DFT results

With hybrid DFT (HSE06), we obtain for an As-for-Se substitution in CuAlP2Se6 (R3) (Wyckoff position 9b at (0.03, 0.65, 0.98)) a transition level ε(+/0) measured from the VBM of 0.36 eV, a transition level ε(+/0) measured down from the CBM of 1.91 eV, a transition level ε(0/-) measured from the VBM of 1.18 eV and a transition level ε(0/-) measured down from the CBM of 1.08 eV. With r2SCAN+rVV10, we obtain for Ni5GaTe2 (I4/mmm) an electric field gradient V_zz at Ga of -1.01 ×10²¹ V/m², a Ga-site field-gradient asymmetry parameter of 0.00, a magnitude of e²qQ/h at the Ga site of 4.18 MHz, a highest NQR transition frequency for Ga of 2.09 MHz, an electric field gradient V_zz at Te of -12.6 ×10²¹ V/m² and a Te-site field-gradient asymmetry parameter of 0.00.